Crystal & Symmetry & Case & Theory & Remark & Result \\
\hline
monoclinic SrSc$_2$F$_8$ & C2/m, monoclinic & Sc vacancy & HSE & - & (2+/+) charge transition level above the VBM 1.00 eV; (2+/+) charge transition level below the CBM 7.11 eV; (+/0) charge transition level above the VBM 1.24 eV; (+/0) charge transition level below the CBM 6.87 eV; (0/-) charge transition level above the VBM 1.51 eV; (0/-) charge transition level below the CBM 6.60 eV \\
monoclinic YAl$_7$N$_8$ & Cm, monoclinic & N antisite on the Al site, site 4b at 0.25 0.26 0.51 & HSE & further charges may be stable & (2+/0) charge transition level above the VBM 1.15 eV; (2+/0) charge transition level below the CBM 3.38 eV; (0/-) charge transition level above the VBM 2.41 eV; (0/-) charge transition level below the CBM 2.12 eV; (-/2-) charge transition level above the VBM 3.90 eV; (-/2-) charge transition level below the CBM 0.63 eV \\
tetragonal Ga$_2$GeTe & I$\bar{4}$2d, tetragonal & Ga vacancy & r2SCAN+rVV10 with HSE06 band edges & further charges may be stable & (+/-) charge transition level above the VBM 0.02 eV; (+/-) charge transition level below the CBM 1.11 eV; (-/2-) charge transition level above the VBM 0.61 eV; (-/2-) charge transition level below the CBM 0.52 eV; (2-/3-) charge transition level above the VBM 0.89 eV; (2-/3-) charge transition level below the CBM 0.24 eV \\
rocksalt lead telluride & - & H interstitial & r2SCAN+rVV10 with HSE06 band edges & - & (+/-) charge transition level above the VBM 0.75 eV; (+/-) charge transition level below the CBM 0.40 eV \\
KZn₄P₃ & R-3m & Li_Zn defect, 6c lattice site at (0, 0, 0.2) in reduced coordinates & HSE & - & (0/-) charge transition level above the VBM 0.01 eV; (0/-) charge transition level below the CBM 1.19 eV \\
HfO2 & Pca21 & Ti on Hf's site next to interstitial H & r²SCAN & some electrons of Ti_Hf–H_i(-6) may be the host's own; Ti_Hf–H_i(-6) may not be converged & (3-/6-) charge transition level above the VBM 5.02 eV \\
orthorhombic Th$_2$O(PO$_4$)$_2$ (dithorium oxide phosphate) & Cmce, orthorhombic & O vacancy, site 4a at 0 0 0 & HSE & - & (2+/+) charge transition level above the VBM 3.72 eV; (2+/+) charge transition level below the CBM 3.23 eV; (+/0) charge transition level above the VBM 5.42 eV; (+/0) charge transition level below the CBM 1.53 eV; (0/-) charge transition level above the VBM 6.55 eV; (0/-) charge transition level below the CBM 0.40 eV \\
SrAu2S2 & I41/amd & F on S's site & r2SCAN+rVV10 with HSE06 band edges & - & (+/-) charge transition level above the VBM 0.71 eV; (+/-) charge transition level below the CBM 1.72 eV \\
Sr2TbAlSe5 & Cmc21 & La on Sr's site, site 4a at 0 0.12 0 & HSE & further charges may be stable; 4f levels left out & (+/0) charge transition level above the VBM 2.42 eV; (+/0) charge transition level below the CBM 0.04 eV \\
ordered Hf$_{0.5}$Zr$_{0.5}$O$_2$ & Pc, monoclinic & Ta atom occupying a Hf lattice site, an ordered alloy & HSE & - & (+/0) charge transition level above the VBM 4.64 eV; (+/0) charge transition level below the CBM 0.94 eV; (0/-) charge transition level above the VBM 5.07 eV; (0/-) charge transition level below the CBM 0.51 eV \\
monoclinic LiAlSi$_2$O$_6$ & C2/c, monoclinic & N atom occupying an O lattice site, site 8f at 0.11 0.42 0.14 & HSE & - & (0/-) charge transition level above the VBM 2.70 eV; (0/-) charge transition level below the CBM 4.84 eV \\
trigonal CaMg$_2$Bi$_2$ & P$\bar{3}$m1, trigonal & H interstitial & r2SCAN+rVV10 with HSE06 band edges & further charges may be stable & (+/-) charge transition level above the VBM 0.10 eV; (+/-) charge transition level below the CBM 1.02 eV \\
cubic indium oxide & - & Al atom occupying an In lattice site paired with a C atom occupying an O lattice site & PBE0 & - & (4+/2+) charge transition level above the VBM 2.65 eV \\
spinel ZnSc$_2$S$_4$ & - & native Sc interstitial & r2SCAN with HSE06 band edges & further charges may be stable & (3+/2+) charge transition level above the VBM 1.13 eV; (3+/2+) charge transition level below the CBM 0.44 eV; (2+/+) charge transition level above the VBM 1.32 eV; (2+/+) charge transition level below the CBM 0.25 eV \\
triclinic Tl$_2$SiS$_3$ & P$\bar{1}$, triclinic & native Si interstitial & r2SCAN+rVV10 with HSE06 band edges & further charges may be stable & (4+/3+) charge transition level above the VBM 0.36 eV; (4+/3+) charge transition level below the CBM 2.28 eV; (3+/2+) charge transition level above the VBM 0.58 eV; (3+/2+) charge transition level below the CBM 2.06 eV; (2+/+) charge transition level above the VBM 1.14 eV; (2+/+) charge transition level below the CBM 1.50 eV \\
tetragonal B$_2$AsP & P$\bar{4}$m2, tetragonal & As vacancy & HSE & further charges may be stable & (+/0) charge transition level above the VBM 0.92 eV; (+/0) charge transition level below the CBM 0.88 eV; (0/-) charge transition level above the VBM 1.68 eV; (0/-) charge transition level below the CBM 0.13 eV \\